Simulation summary

Formula & Space group & Method & Remark & Result \\
\hline
Ge$_{34}$Sb$_{33}$Te$_{33}$ glass & - & r2SCAN with HSE06's shift & a learned potential made the glass & RI at 1550 nm 5.161 \\
triclinic Ga$_{2}$InMnO$_{6}$ & P$\bar{1}$, No. 2 & hybrid DFT (HSE06) & - & calculated minimum direct band gap 3.24 eV; density ρ 5.74 g/cc; formation energy ΔE$_{cp}$ relative to the most competing phases 15 meV per atom \\